First-principles data

DFT-r2SCAN predicts that a (100)-oriented surface of orthorhombic BaGe5 (barium germanide) (space group Imma) (BaGe5 termination above BaGe5) has a vertical relaxation of surface barium (negative towards the centre of the slab) of -0.28 angstrom.
DFT-r2SCAN predicts that monoclinic AgIrF6 (silver iridium fluoride) (space group C2/m) has a hole effective mass mh* at 15° from the (001) normal of 38 mₑ and a hole effective mass along b of 40 mₑ.